BaFeBO4 (P63, #173) / r2SCAN+U / ρ 4.74 g/cm³
Dy5Rh6Sn18 (F-43m) / r2SCAN meta-GGA / ρ 8.78 g/cm³ / formation energy ΔE<sub>cp</sub> relative to the most competing phases 58 meV per atom / N(E<sub>F</sub>) 0.19 per eV per atom
Ca<sub>3</sub>Ti<sub>2</sub>ON<sub>4</sub> (Immm), no spin / r2SCAN+rVV10 / ρ 3.51 g/cm³ / cohesive energy E<sub>c</sub> 5.83 eV per atom
tavorite lithium iron fluorosulphate (P-1) / r2SCAN+U / ρ 3.23 g/cm³ / formation energy ΔE<sub>cp</sub> relative to the most competing phases 9 meV per atom; vs measured: density = 3.23 g/cm³ (triclinic)
Sr(N<sub>3</sub>)<sub>2</sub> (strontium diazide) (Fddd) / r2SCAN meta-GGA / ρ 2.73 g/cm³ / formation energy ΔE<sub>cp</sub> relative to the most competing phases 60 meV per atom / cohesive energy E<sub>c</sub> 4.59 eV per atom; vs measured: density = 2.73 g/cm³
Tl<sub>5</sub>InS<sub>3</sub> (P3) / r2SCAN+rVV10 / ρ 7.83 g/cm³ / formation energy ΔE<sub>cp</sub> relative to the most competing phases 52 meV per atom / cohesive energy E<sub>c</sub> 3.04 eV per atom
Zn<sub>2</sub>NCl (Pna2<sub>1</sub>) / r2SCAN meta-GGA / ρ 4.43 g/cm³ / formation energy ΔE<sub>cp</sub> relative to the most competing phases -109 meV per atom / cohesive energy E<sub>c</sub> 2.90 eV per atom
NdMg<sub>2</sub>Si<sub>2</sub> (P4/mmm) / DFT (PBE) / ρ 3.92 g/cm³ / formation energy ΔE<sub>cp</sub> relative to the most competing phases -10 meV per atom / N(E<sub>F</sub>) 0.30 per eV per atom
Th<sub>7</sub>C<sub>5</sub> (Immm) / r2SCAN meta-GGA / ρ 10.45 g/cm³ / cohesive energy E<sub>c</sub> 6.99 eV per atom / N(E<sub>F</sub>) 0.64 per eV per atom
CsGaBr<sub>3</sub> (Fm-3m) / r2SCAN+rVV10 / ρ 4.53 g/cm³ / cohesive energy E<sub>c</sub> 2.98 eV per atom
VMnRu2 (Fm-3m) / r2SCAN meta-GGA / ρ 9.53 g/cm³ / formation energy ΔE<sub>cp</sub> relative to the most competing phases -7 meV per atom / cohesive energy E<sub>c</sub> 5.41 eV per atom / N(E<sub>F</sub>) 0.62 per eV per atom
YAlSi (P-62m) / r2SCAN meta-GGA / ρ 4.09 g/cm³ / formation energy ΔE<sub>cp</sub> relative to the most competing phases 81 meV per atom / cohesive energy E<sub>c</sub> 4.71 eV per atom / N(E<sub>F</sub>) 0.25 per eV per atom
RbCdScTe<sub>3</sub> (R3m) / r2SCAN meta-GGA / ρ 4.97 g/cm³ / formation energy ΔE<sub>cp</sub> relative to the most competing phases 24 meV per atom / cohesive energy E<sub>c</sub> 3.26 eV per atom
MoCrC<sub>2</sub> (P-6m2) / r2SCAN meta-GGA / ρ 7.65 g/cm³ / formation energy ΔE<sub>cp</sub> relative to the most competing phases 106 meV per atom / cohesive energy E<sub>c</sub> 6.06 eV per atom / N(E<sub>F</sub>) 0.26 per eV per atom
Zr5Sb3As (P63/mcm) / r2SCAN meta-GGA / ρ 7.76 g/cm³ / cohesive energy E<sub>c</sub> 5.27 eV per atom / N(E<sub>F</sub>) 0.64 per eV per atom
Ca<sub>2</sub>Cr<sub>2</sub>Ge<sub>2</sub>C (I4/mmm) / r2SCAN+rVV10 / ρ 4.62 g/cm³ / formation energy ΔE<sub>cp</sub> relative to the most competing phases 42 meV per atom / cohesive energy E<sub>c</sub> 4.38 eV per atom / N(E<sub>F</sub>) 0.41 per eV per atom